Computed values

Crystal & Method & Remark & Result \\
\hline
orthorhombic NiSi(011)/orthorhombic RuAs$_{2}$(010) & r²SCAN+rVV10 & this method failed a lab check: work of separation & work of interfacial separation 2.10 J/m2 \\
cubic GaSb(110)/orthorhombic Sc$_{2}$Se$_{3}$(001) & r²SCAN+rVV10 & - & work of interfacial separation 0.30 J/m2; smallest cross-interface atomic separation 2.58 Å; interfacial dipole energy 0.19 eV \\
R-3 CaPdF6(11-20) on Pm-3m BaSnO3(100) & r²SCAN+rVV10 & - & work of interfacial separation 0.856 J/m2; smallest cross-interface atomic separation 1.99 Å; interfacial dipole energy 1.46 eV \\
orthorhombic NiGe(001)/hexagonal AlN(11$\bar{2}$0) & r²SCAN+rVV10 & this method failed a lab check: work of separation & work of interfacial separation 1.96 J/m2 \\
P-4m2 Si3Ge(112) [diamond structure (110)] on F-43m GaN(110) & r²SCAN+rVV10 & - & work of interfacial separation 2.64 J/m2; smallest cross-interface atomic separation 1.78 Å; interfacial dipole energy 0.72 eV \\
trigonal MgCl$_{2}$(0001)/tetragonal AlGaAs$_{2}$(100) [zincblende (110)] & r²SCAN+rVV10 & - & work of interfacial separation 0.154 J/m2; smallest cross-interface atomic separation 3.48 Å; interfacial dipole energy -0.0765 eV \\
cubic Na$_{2}$S(110)/cubic KBr(110) & r²SCAN+rVV10 & - & work of interfacial separation 0.523 J/m2; smallest cross-interface atomic separation 3.04 Å; interfacial dipole energy 0.676 eV \\
rhombohedral Bi$_{2}$Te$_{2}$S(0001)/rhombohedral RbYS$_{2}$(0001) & r²SCAN+rVV10 & - & work of interfacial separation 0.23 J/m2; smallest cross-interface atomic separation 3.83 Å \\
orthorhombic SrCaSi(100)/orthorhombic ScAlO$_{3}$(110) & r²SCAN+rVV10 & - & work of interfacial separation 1.76 J/m2; smallest cross-interface atomic separation 2.18 Å; interfacial dipole energy -1.33 eV \\
rhombohedral InF$_{3}$(01$\bar{1}$2)/tetragonal AlInP$_{2}$(100) [zincblende (110)] & r²SCAN+rVV10 & - & work of interfacial separation 1.41 J/m2; smallest cross-interface atomic separation 1.74 Å; interfacial dipole energy -0.129 eV \\
Na(110) on Hf-ended SrHfO3(101) (orthorhombic perovskite structure) & r²SCAN+rVV10 & this method failed a lab check: a work of adhesion's change between two substrates & work of separation (WoS) 0.820 J/m2; interfacial work of adhesion (bounded above by 2γ of the metal) 0.526 J/m2; equilibrium contact angle 0 degrees \\
Tl(0001) on CaF$_{2}$(110) & r²SCAN+rVV10 & this method failed a lab check: a work of adhesion's change between two substrates & work of separation (WoS) 0.39 J/m2; interfacial work of adhesion (bounded above by 2γ of the metal) 0.39 J/m2; equilibrium contact angle 99 degrees \\
tetragonal MoO$_{2}$(101)/orthorhombic TiGe$_{2}$(001) & r²SCAN+rVV10 & - & work of interfacial separation 2.22 J/m2; smallest cross-interface atomic separation 1.88 Å \\
hexagonal NbN(10$\bar{1}$0)/1T'-MoTe$_{2}$(001) & r²SCAN+rVV10 & - & work of interfacial separation 0.453 J/m2; smallest cross-interface atomic separation 3.33 Å; V$_{CPD}$ 0.700 eV \\
cubic Cu$_{3}$Au(110)/cubic Gd$_{2}$O$_{3}$(110) & r²SCAN+rVV10 & this method failed a lab check: work of separation & work of interfacial separation 1.75 J/m2 \\
Pnnm InS(100) on P2/c YTaO4(010) & r²SCAN+rVV10 & - & work of interfacial separation 0.30 J/m2; smallest cross-interface atomic separation 2.22 Å; interfacial dipole energy 0.71 eV \\
cubic NdB$_{6}$(111)/rhombohedral Pd$_{20}$Te$_{7}$(10$\bar{1}$1) & r²SCAN+rVV10 & - & work of interfacial separation 2.22 J/m2; smallest cross-interface atomic separation 2.16 Å; V$_{CPD}$ -0.85 eV \\
monoclinic Nb$_{2}$Se(001)/trigonal La$_{2}$O$_{3}$(0001) & r²SCAN+rVV10 & this method failed a lab check: work of separation & work of interfacial separation 0.96 J/m2 \\
hexagonal WS$_{2}$(0001)/orthorhombic Ca$_{2}$SnO$_{4}$(010) & r²SCAN+rVV10 & - & work of interfacial separation 0.533 J/m2; smallest cross-interface atomic separation 3.13 Å; interfacial dipole energy 0.567 eV \\
β′-NbRu(111)/Ruddlesden-Popper Ca$_{3}$Ti$_{2}$O$_{7}$(100) & r²SCAN+rVV10 & this method failed a lab check: work of separation & work of interfacial separation 2.28 J/m2 \\
Fm-3m Rh(111) on Pm-3m Cu3Au(111) & r²SCAN+rVV10 & - & work of interfacial separation 4.05 J/m2; smallest cross-interface atomic separation 2.62 Å; V$_{CPD}$ 0.265 eV \\
Al(111) on YF$_{3}$(111) & r²SCAN+rVV10 & this method failed a lab check: a work of adhesion's change between two substrates & work of separation (WoS) 0.50 J/m2; interfacial work of adhesion (bounded above by 2γ of the metal) 0.50 J/m2; equilibrium contact angle 121 degrees \\
B2 HoRh(110)/cubic RbCl(110), lattice match 4 & r²SCAN+rVV10 & this method failed a lab check: work of separation & work of interfacial separation 0.503 J/m2 \\
Nb(110) on Al2O3(0001) (corundum structure) & r²SCAN+rVV10 & this method failed a lab check: a work of adhesion's change between two substrates & work of separation (WoS) 1.74 J/m2; interfacial work of adhesion (bounded above by 2γ of the metal) 1.74 J/m2; equilibrium contact angle 107 degrees \\